DFT results

Crystal	Symmetry	Theory	Remark	Result
Ti$_{5}$Ga$_{2}$Al	I4/mmm	r2SCAN	-	unit cell volume (16 atoms) 256.8 Å³; volume per atom 16.05 Å³
Pt$_{3}$TeS$_{5}$	Cm	rVV10	-	unit cell volume (18 atoms) 372.1 Å³
Cu$_{3}$MgFe$_{2}$O$_{8}$	C2/m	r2SCAN+U	-	unit cell volume 409.6 Å³; number of atoms in the cell 28
RbCaBiCl6	P-31c	r2SCAN+rVV10	-	unit cell volume (18 atoms) 596.2 Å³
CaH4Se2Br2	C2/m	HSE06	-	unit cell volume (Z = 2) 452.8 Å³
CuAlTe2	I-42d	PBE+D3(BJ)	-	unit cell volume 430.1 Å³; number of formula units Z 4
TaSbO$_{5}$	Pm	LDA	-	unit cell volume 94.74 Å³; number of formula units Z 1
Cu$_{2}$NiF$_{8}$	P2$_{1}$/c	r2SCAN+U	-	unit cell volume 256.5 Å³; number of atoms in the cell 22
Pt$_{8}$Cu$_{5}$Al$_{2}$	I4/m	r2SCAN	-	unit cell volume 417.3 Å³; number of formula units Z 2
Al2B2P3Sb	R3m	r2SCAN+SOC	-	unit cell volume (hexagonal axes) 426.7 Å³; number of formula units Z 3; volume per atom 17.78 Å³
LaMg$_{2}$Ge$_{2}$	P-3m1	PET-OMat-S (machine-learned potential)	-	unit cell volume (5 atoms) 126.9 Å³; volume per atom 25.38 Å³
K$_{2}$TeO$_{4}$	I4/mmm	PBEsol	-	unit cell volume 209.7 Å³; number of formula units Z 2
In4Sb3P	Cm	r2SCAN	-	unit cell volume (16 atoms) 523.1 Å³; volume per atom 32.70 Å³
NbTa2Si6	C2/m	PET-MAD-S 1.6 (machine-learned potential)	-	unit cell volume (Z = 2) 258.9 Å³
ordered GeTe$_{1.5}$S$_{0.5}$	C2	MACE-MPA-0 (machine-learned potential)	doubtful: it relaxed to a cell whose proportions differ from the given one's by over 8%	unit cell volume 397.8 Å³; number of atoms in the cell 12; volume per atom 33.15 Å³
CaScSn	P4/nmm	r2SCAN	-	unit cell volume 171.8 Å³; number of formula units Z 2
Au$_{2}$AlAsSe$_{4}$	I-4	PET-OMat-S (machine-learned potential)	-	unit cell volume 425.5 Å³; number of atoms in the cell 16
demicheleite-(I) (BiSI)	Pnma	B3LYP	it relaxed far from the starting structure	unit cell volume 508.9 Å³; number of atoms in the cell 12
PON	R32	PBE	-	unit cell volume (hexagonal axes, Z = 9) 400.9 Å³
RuSi	R-3m	PW91	-	unit cell volume (hexagonal axes, 6 atoms) 76.19 Å³
LiCuPa$_{2}$S$_{5}$	Cmc2$_{1}$	r2SCAN	-	unit cell volume 676.1 Å³; number of formula units Z 4
InZnH3	Pm-3m	PBEsol	-	unit cell volume 54.45 Å³; number of atoms in the cell 5
FrPdH2	Cmcm	HISS	-	unit cell volume 375.7 Å³; number of atoms in the cell 16; volume per atom 23.48 Å³
CuAlI$_{2}$Cl$_{4}$	I-42m	r2SCAN+rVV10	-	unit cell volume 515.7 Å³; number of atoms in the cell 16
BaCdO$_{2}$	Pnma	HSE06	-	unit cell volume 270.2 Å³; number of formula units Z 4; volume per atom 16.89 Å³
SiSSe	Pm	HSE06+D3	-	unit cell volume (6 atoms) 142.7 Å³
YIn3N4	Pmmm	GFN1-xTB (tight binding)	doubtful: the cell isn't fully relaxed	unit cell volume 48.30 Å³; number of atoms in the cell 8
Ga$_{2}$AlAs$_{3}$	P31m	PBEsol	-	unit cell volume (12 atoms) 272.6 Å³
Zn$_{3}$AuGaS$_{5}$	P1	r2SCAN	-	unit cell volume (20 atoms) 407.6 Å³; volume per atom 20.38 Å³
BaO$_{6}$Br$_{2}$	C2/c	r2SCAN	-	unit cell volume (36 atoms) 654.0 Å³
filled skutterudite LaRu$_{4}$As$_{12}$	-	PET-OMAD-S (machine-learned potential)	-	unit cell volume (34 atoms) 614.3 Å³
MgGaF3	Pm-3m	rev-vdW-DF2	-	unit cell volume 64.95 Å³; number of formula units Z 1; volume per atom 12.99 Å³